Computed values

formula & space group & theory & result \\
\hline
rhombohedral La$_{2}$N$_{6}$P$_{2}$Ti & R$\bar{3}$m, rhombohedral & r2SCAN meta-GGA & lanthanum electric field gradient (V$_{zz}$) 14.1 ×10²¹ V/m²; La quadrupolar asymmetry parameter η$_{Q}$ 0.00; unsigned quadrupole coupling constant (QCC) of La 70.1 MHz; max. NQR freq. (La) 15.0 MHz; titanium electric field gradient (V$_{zz}$) 0.117 ×10²¹ V/m²; Ti quadrupolar asymmetry parameter η$_{Q}$ 0.00 \\
tetragonal F$_{6}$Mg$_{2}$NaTl & P4/mmm, tetragonal & r2SCAN meta-GGA & sodium electric field gradient (V$_{zz}$) 0.007 ×10²¹ V/m²; Na quadrupolar asymmetry parameter η$_{Q}$ 0.00; unsigned quadrupole coupling constant (QCC) of Na 0.017 MHz; max. NQR freq. (Na) 0.008 MHz; thallium electric field gradient (V$_{zz}$) 1.06 ×10²¹ V/m²; Tl quadrupolar asymmetry parameter η$_{Q}$ 0.00 \\
rhombohedral In$_{2}$O$_{6}$PbZn & R3, rhombohedral & r2SCAN meta-GGA & lead electric field gradient (V$_{zz}$) 12.1 ×10²¹ V/m²; Pb quadrupolar asymmetry parameter η$_{Q}$ 0.00; zinc electric field gradient (V$_{zz}$) 3.25 ×10²¹ V/m²; Zn quadrupolar asymmetry parameter η$_{Q}$ 0.00; unsigned quadrupole coupling constant (QCC) of Zn 9.59 MHz; max. NQR freq. (Zn) 2.88 MHz \\
ZrSiSb & P4/nmm & r2SCAN meta-GGA & zirconium electric field gradient (V$_{zz}$) -1.51 ×10²¹ V/m²; Zr quadrupolar asymmetry parameter η$_{Q}$ 0.00; unsigned quadrupole coupling constant (QCC) of Zr 6.44 MHz; max. NQR freq. (Zr) 1.93 MHz; silicon electric field gradient (V$_{zz}$) -6.25 ×10²¹ V/m²; Si quadrupolar asymmetry parameter η$_{Q}$ 0.00 \\
orthorhombic Ba$_{2}$C$_{2}$F$_{3}$O$_{6}$Y & Pbcn, orthorhombic & r2SCAN meta-GGA & carbon electric field gradient (V$_{zz}$) 2.96 ×10²¹ V/m²; C quadrupolar asymmetry parameter η$_{Q}$ 0.10 \\
YNi2Cu3 & P6/mmm & r2SCAN meta-GGA & yttrium electric field gradient (V$_{zz}$) 8.57 ×10²¹ V/m²; Y quadrupolar asymmetry parameter η$_{Q}$ 0.00; nickel electric field gradient (V$_{zz}$) -0.78 ×10²¹ V/m²; Ni quadrupolar asymmetry parameter η$_{Q}$ 0.00; unsigned quadrupole coupling constant (QCC) of Ni 3.05 MHz; max. NQR freq. (Ni) 1.52 MHz \\
orthorhombic Al$_{2}$AuGaLa & Imm2, orthorhombic & r2SCAN meta-GGA & lanthanum electric field gradient (V$_{zz}$) 6.93 ×10²¹ V/m²; La quadrupolar asymmetry parameter η$_{Q}$ 0.06; unsigned quadrupole coupling constant (QCC) of La 34.5 MHz; max. NQR freq. (La) 7.40 MHz; gallium electric field gradient (V$_{zz}$) -5.25 ×10²¹ V/m²; Ga quadrupolar asymmetry parameter η$_{Q}$ 0.86 \\
CdInBr3 & Pnma & r2SCAN+rVV10 & cadmium electric field gradient (V$_{zz}$) 2.22 ×10²¹ V/m²; Cd quadrupolar asymmetry parameter η$_{Q}$ 0.83; indium electric field gradient (V$_{zz}$) -1.95 ×10²¹ V/m²; In quadrupolar asymmetry parameter η$_{Q}$ 0.42; unsigned quadrupole coupling constant (QCC) of In 36.4 MHz; max. NQR freq. (In) 5.97 MHz \\
monoclinic AlCa$_{2}$Pd$_{2}$ & C2/c, monoclinic & r2SCAN meta-GGA & calcium electric field gradient (V$_{zz}$) 2.52 ×10²¹ V/m²; Ca quadrupolar asymmetry parameter η$_{Q}$ 0.92; unsigned quadrupole coupling constant (QCC) of Ca 2.48 MHz; max. NQR freq. (Ca) 0.483 MHz; aluminum electric field gradient (V$_{zz}$) -1.69 ×10²¹ V/m²; Al quadrupolar asymmetry parameter η$_{Q}$ 0.40 \\
rhombohedral ordered Mg$_{0.25}$Cd$_{0.75}$CO$_{3}$ & R$\bar{3}$, rhombohedral & r2SCAN meta-GGA & magnesium electric field gradient (V$_{zz}$) -0.03 ×10²¹ V/m²; Mg quadrupolar asymmetry parameter η$_{Q}$ 0.00; unsigned quadrupole coupling constant (QCC) of Mg 0.147 MHz; max. NQR freq. (Mg) 0.044 MHz \\
trigonal Br$_{6}$InNaNp & P$\bar{3}$1c, trigonal & r2SCAN+U & sodium electric field gradient (V$_{zz}$) 0.109 ×10²¹ V/m²; Na quadrupolar asymmetry parameter η$_{Q}$ 0.00; unsigned quadrupole coupling constant (QCC) of Na 0.273 MHz; max. NQR freq. (Na) 0.137 MHz; indium electric field gradient (V$_{zz}$) -0.154 ×10²¹ V/m²; In quadrupolar asymmetry parameter η$_{Q}$ 0.00 \\
CoIr5 & C2/m & r2SCAN meta-GGA & cobalt electric field gradient (V$_{zz}$) 2.12 ×10²¹ V/m²; unsigned quadrupole coupling constant (QCC) of Co 21.6 MHz; max. NQR freq. (Co) 4.62 MHz \\